silinaite (NaLiSi2O5·2H2O), positive charge carriers (holes) by HSE06 with spin–orbit coupling -> highest power factor over relaxation time (300 K) 16 ×10¹⁰ W/(m K² s), highest power factor over relaxation time (600 K) 19 ×10¹⁰ W/(m K² s), highest power factor over relaxation time (900 K) 17 ×10¹⁰ W/(m K² s)
cubic CaMoO6Sr2 (Fm-3m), positive charge carriers (holes) by HSE06 with spin–orbit coupling -> highest power factor over relaxation time (300 K) 32 ×10¹⁰ W/(m K² s), highest power factor over relaxation time (600 K) 60 ×10¹⁰ W/(m K² s), highest power factor over relaxation time (900 K) 72 ×10¹⁰ W/(m K² s)